monoclinic K2BiPuSe4 in P2/m, No. 10
functional: r²SCAN+rVV10
cell volume V: 240.1 Å³
number of formula units Z: 1

Ga7AlTe8 in P3m1
functional: r²SCAN+D3(BJ)
cell volume V: 488.4 Å³
number of formula units Z: 1

trigonal BaSrCd2O2S2 in P3m1, No. 156
functional: DFT (PBEsol)
cell volume V: 176.4 Å³
number of formula units Z: 1
volume per atom: 22.05 Å³

monoclinic NiCuAl4 in C2/m, No. 12
functional: DFT (r2SCAN)
cell volume V: 163.7 Å³
number of formula units Z: 2

SrCa3O8 in P2
functional: hybrid DFT (HSE06)
cell volume V: 159.7 Å³
number of formula units Z: 1
volume per atom: 13.31 Å³

monoclinic Ba20Ga5Rh7O44 in Pm, No. 6
functional: DFT (r2SCAN)
cell volume V: 1218 Å³
number of atoms in the cell: 76

Mg3ZnTe4 in P-43m
functional: HSEsol
cell volume V: 254.0 Å³
number of atoms in the cell: 8

Pd3InAs3 in Cmc21
functional: r²SCAN+rVV10
cell volume V: 1026 Å³
number of atoms in the cell: 56

cubic ZnSeO4 in F-43m, No. 216
functional: SevenNet-0 (machine-learned potential)
cell volume V (Z = 4): 429.1 Å³

monoclinic CoFeSe3 in C2/c, No. 15
functional: r²SCAN+rVV10
cell volume V: 1524 Å³
number of formula units Z: 16

orthorhombic Sc3Sb2Se in Immm, No. 71
functional: SG4
cell volume V (12 atoms): 273.9 Å³

Rb3Pm2AcTe6 in C2/m
functional: r²SCAN+rVV10
cell volume V (Z = 2): 957.8 Å³

NbVN2 in P-6
functional: DFT (PBEsol)
cell volume V: 123.6 Å³
number of formula units Z: 3

Zr4Mn3Fe3Pd2 in P-6m2
functional: DFT (r2SCAN)
cell volume V: 196.8 Å³
number of formula units Z: 1

C4S6 in P21/c
functional: r²SCAN+D3(BJ)
cell volume V: 380.4 Å³
number of formula units Z: 2

orthorhombic PbGeSnSSe2 in Amm2, No. 38
functional: DFT (PBEsol)
cell volume V: 593.5 Å³
number of atoms in the cell: 24
volume per atom: 24.73 Å³

orthorhombic Y4NiSe3 in Cmmm, No. 65
functional: DFT (r2SCAN)
cell volume V (Z = 2): 381.0 Å³

orthorhombic MnCo in Pnma, No. 62
functional: hybrid DFT (HSE06)
cell volume V: 78.87 Å³
number of formula units Z: 4

orthorhombic Ba2ScGeS5 in Cmc21, No. 36
functional: r²SCAN+rVV10
cell volume V (Z = 4): 910.1 Å³

RuPd5GeSi2 in Amm2
functional: PET-OMAD-S (machine-learned potential)
cell volume V: 255.0 Å³
number of formula units Z: 2

Ga3Al2As2P3 in Cm
functional: GFN1-xTB (tight binding)
cell volume V: 445.5 Å³
number of formula units Z: 2

monoclinic Sr2Pd2In3 in C2/m, No. 12
functional: r²SCAN+D3(BJ)-ATM
cell volume V (14 atoms): 347.9 Å³
volume per atom: 24.85 Å³

rhombohedral LiMn2VO6 in R3, No. 146
functional: r²SCAN+U
cell volume V (hexagonal axes, Z = 3): 282.6 Å³

cubic Nb3Ru in Pm-3n, No. 223
functional: SCAN+rVV10
cell volume V: 134.0 Å³
number of atoms in the cell: 8

cubic Ba2ScSbS6 in Fm-3m, No. 225
functional: PET-OMat-S (machine-learned potential)
cell volume V: 1017 Å³
number of formula units Z: 4
volume per atom: 25.43 Å³

Mg2Sc3Zr in P4/mmm
functional: vdW-DF-C09
cell volume V (6 atoms): 137.3 Å³

ZrTiN in Pmmn
functional: PET-OMAD-S (machine-learned potential)
cell volume V (Z = 2): 84.83 Å³

tetragonal La2Pd4GaAl3 in P-4m2, No. 115
functional: DFT (r2SCAN)
cell volume V: 196.9 Å³
number of formula units Z: 1
volume per atom: 19.69 Å³

rhombohedral Ca3LaTa3O12 in R3m, No. 160
functional: SevenNet-0 (machine-learned potential)
cell volume V (hexagonal axes, 57 atoms): 742.6 Å³
volume per atom: 13.03 Å³

As2Pb2O7 in Fd-3m
functional: DFT (PBE)
cell volume V (Z = 8): 1142 Å³

ThNb2O7 in C2/m
functional: DFT (r2SCAN)
cell volume V (40 atoms): 500.0 Å³
volume per atom: 12.50 Å³

tetragonal Ti2Ir2Co2ZnGa in P-4m2, No. 115
functional: vdW-DF-C09
cell volume V: 104.9 Å³
number of atoms in the cell: 8